r2SCAN gives La3DyO6 (R-3) an electron band mass of 0.62 m_e.
r²SCAN+rVV10 predicts that C₄H₃Cl₂NS (P2₁/c) has a calculated minimum direct band gap of 3.31 eV.
r²SCAN+rVV10 with HSE06 band edges gives the F_S defect in Ge₂SiS₄ (P2₁/c) (4e Wyckoff site, (x, y, z) = (0.25, 0.54, 0.41)) (remark: further charges may be stable) a ZPL position for hole capture by a center of charge -1 of 2.00 eV, an E_rel (h⁺ capture at q = -1) of 0.80 eV, a vertical emission energy for radiative hole capture by the -1 state of 1.19 eV and an emission linewidth at 300 K for hole capture by the -1 charge state of 0.49 eV.
r2SCAN predicts that NbMnBa₂S₆ (Fm3̄m) has a volume scaling exponent of the magnetic moment of 0.63 and a bulk modulus of 65.2 GPa.
r2SCAN gives In₂Mg (C2/m) a nearest-neighbour Mg–In distance of 3.08 Å.
r²SCAN+U gives V₂CoBaO₈ (P3̄) a square root of the c-axis mean-square displacement (MSD) of O at 298 K of 0.105 Å and a u_rms,⊥c(O, 298 K) of 0.099 Å.
HSE06 + spin-orbit coupling gives AlAs0.9375P0.0625/Al0.25Ga0.75P on GaAs0.3125P0.6875(001) a conduction band step from AlAs₀.₉₃₇₅P₀.₀₆₂₅ to Al₀.₂₅Ga₀.₇₅P of 0.244 eV, a valence band step from Al₀.₂₅Ga₀.₇₅P to AlAs₀.₉₃₇₅P₀.₀₆₂₅ of 0.118 eV, a calculated bandgap of AlAs₀.₉₃₇₅P₀.₀₆₂₅ of 1.752 eV and a calculated bandgap of Al₀.₂₅Ga₀.₇₅P of 2.115 eV.
r²SCAN+U predicts that Ni₃Li₃O₃F₅ (Cm) has an effective mass of holes at 5° to the a-axis of 1.3 m_e, a hole effective mass along b of 2.7 m_e and a hole effective mass at 5° from the normal to the ab plane of 15 m_e.
r2SCAN predicts that a (331)-oriented AlBe₄Pt surface (F4̄3m) has a γ_surf of 1.69 J m-2.
r2SCAN gives EuOF (R3̄m) a one-dimensional rms displacement of Eu atoms at 0 K of 0.030 Å, a one-dimensional rms displacement of O atoms at 0 K of 0.055 Å and a one-dimensional rms displacement of F atoms at 0 K of 0.060 Å.
r²SCAN+rVV10 with HSE06 band edges predicts that HfW₂(100) [Fd3̄m] deposited on MnSe(100) [Fm3̄m] (remark: this method failed a lab check: a barrier's change between two metals on one substrate) has a φ_Bn of 1.10 eV and a φ_Bp of 1.10 eV.
r2SCAN gives U₂SbN₂ (I4/mmm) an electric field gradient V_zz at Sb of -2.34 ×10²¹ V/m², a (V_xx − V_yy)/V_zz at the Sb site of 0.89, a Sb NQCC (absolute value) of 30.7 MHz, a highest NQR transition frequency for Sb of 8.27 MHz, an electric field gradient V_zz at N of -0.32 ×10²¹ V/m² and a (V_xx − V_yy)/V_zz at the N site of 0.98.
HSE06 + spin-orbit coupling gives hole transport in AlCuGeTe₄ (I4̄) a peak relaxation-time-normalized power factor at 300 K with S at least 100 μV K⁻¹ in absolute value of 4.8 ×10¹⁰ W/(m K² s) and a peak relaxation-time-normalized power factor at 600 K with S at least 100 μV K⁻¹ in absolute value of 21 ×10¹⁰ W/(m K² s).
r2SCAN predicts that AuBF₅ (P4/n) has an E above hull of 34 meV atom⁻¹, a cohesive energy (E_coh) of 4.12 eV per atom, a theoretical density of 5.50 g/cc and a formation energy with SOC of -2.128 eV per atom.
r²SCAN + spin-orbit coupling gives n-type carriers in HgCsBr₃ (P3₁21) a thermoelectric power at 900 K and a carrier density of 1e+18 cm⁻³ of -553 uV/K, a thermoelectric power at 900 K and a carrier density of 1e+19 cm⁻³ of -356 uV/K and a thermoelectric power at 900 K and a carrier density of 1e+20 cm⁻³ of -173 uV/K.
r2SCAN predicts that SnCo₂Sc₈ (C2/m) has a nearest-neighbour Sc–Co distance of 2.51 Å and a nearest-neighbour Sc–Sn distance of 3.11 Å.
LDA predicts that PtCo (P3̄m1) (+1% (0001) biaxial strain) (remark: doubtful) has a magnetocrystalline anisotropy per atom (positive favours an easy axis over an easy plane) of -0.013 meV atom⁻¹ and a magnetocrystalline anisotropy energy per unit volume (positive values favor an easy axis) of -0.153 MJ/m³. Measurements on unstrained PtCo (L1_0) find a magnetic anisotropy constant of 4.9 MJ/m³ (uniaxial Ku).
r2SCAN gives CuYCa (I4mm) a number of 4d electrons per yttrium atom in filled states of 2.3, an occupied Y 4d band center relative to the Fermi level of -1.41 eV, a number of 3d electrons per copper atom in filled states of 9.7 and an occupied Cu 3d band center relative to the Fermi level of -3.09 eV.
r2SCAN predicts that InCo₂Zr₂ (P4/mbm) has a ∂P_a/∂T at constant strain at 300 K of 3.4 MPa/K, a temperature derivative of thermal pressure in the b direction at 300 K of 3.4 MPa/K and a thermal pressure coefficient along the c axis at 300 K of 3.4 MPa/K.
r²SCAN+rVV10 gives Ag₃MgSr₂Sb₄ (P4̄m2) an elastic constant C11 of 83.5 GPa, an elastic constant C12 of 43.4 GPa, an elastic constant C13 of 39.3 GPa, an elastic constant C33 of 99.6 GPa, an elastic constant C44 of 22.3 GPa and an elastic constant C66 of 14.4 GPa.
r²SCAN+rVV10 gives Te₃Cl₂ (P2₁/c) an E above hull of 0.0 meV atom⁻¹, a cohesive energy (E_coh) of 2.45 eV per atom, a theoretical density of 4.88 g/cc and a formation energy with SOC of -0.421 eV per atom. In the lab, Te3Cl2 (P21/c) shows a density of 4.98 g/cm³ (single crystal, X-ray) and a formation enthalpy of -154 kJ/mol (298 K, e.m.f. of galvanic cells).
r²SCAN+rVV10 predicts that a BaF₂(110) [Fm3̄m]/MgTe₂O₅(110) [Pbcn] stack, lattice match 2 has an interfacial work of separation of 0.689 J m-2, a shortest interatomic distance across the interface of 1.91 Å and a potential step due to the interface dipole of -1.60 eV.
r2SCAN gives AlPd₃Ti₂ (Cmmm) an electric field gradient V_zz at Al of 0.55 ×10²¹ V/m², a (V_xx − V_yy)/V_zz at the Al site of 0.05, an Al NQCC (absolute value) of 1.96 MHz and a highest NQR transition frequency for Al of 0.589 MHz.
r2SCAN predicts that zircon-type LuPO₄ has a nearest-neighbour P–O distance of 1.54 Å and a nearest-neighbour Lu–O distance of 2.26 Å.
r2SCAN predicts that GaIn₈Ca₂ (P4/mmm) has a Bader partial charge averaged over Ca sites of 1.31 e, a Bader partial charge averaged over In sites of -0.29 e and a Bader partial charge averaged over Ga sites of -0.29 e.
r2SCAN gives TaMoNi6 (Pmm2) a Ta-5d N(E_F) per eV per Ta atom of 0.37, a Mo-4d N(E_F) per eV per Mo atom of 1.17 and a Ni-3d N(E_F) per eV per Ni atom of 0.51.
r2SCAN predicts that Mn7Pd9 (I4/mmm) has a one-dimensional rms displacement of Mn atoms at 0 K of 0.043 Å and a one-dimensional rms displacement of Pd atoms at 0 K of 0.036 Å.
r2SCAN gives GdEu₂SbO₆ (I4/m) a saturation magnetization of 1.71 T.
r2SCAN gives Pd₄CaSr (F4̄3m) (remark: metallic, and in good metals electrons carry most of the heat) a Pugh's ductility index (B/G) of 2.70, a P-wave velocity V_P of 4.30 km s⁻¹, a transverse acoustic velocity of 2.14 km s⁻¹, an average sound velocity of 2.40 km s⁻¹, a Debye characteristic temperature of 266 K and a glass limit of κ_lat of 0.66 W/(m K).
r²SCAN+U gives MnCuAgCl₆ (C2/c) a Bader partial charge averaged over Ag sites of 0.75 e, a Bader partial charge averaged over Cu sites of 1.02 e, a Bader partial charge averaged over Mn sites of 1.57 e and a Bader partial charge averaged over Cl sites of -0.56 e.
r²SCAN+rVV10 gives CaRh4Bi12 (Im-3) a number of 4d electrons per rhodium atom in filled states of 8.4, an occupied Rh 4d band center relative to the Fermi level of -2.79 eV, a number of 6s electrons per bismuth atom in filled states of 1.8, an occupied Bi 6s band center relative to the Fermi level of -11.17 eV, a number of 6p electrons per bismuth atom in filled states of 3.2 and an occupied Bi 6p band center relative to the Fermi level of -3.06 eV.
r2SCAN gives Sc₃C₂ (P3̄m1) (remark: doubtful) a c-axis unscreened plasma energy of 0.323 eV and a bulk resistivity × MFP, c direction of 1106 10⁻¹⁶ Ω m².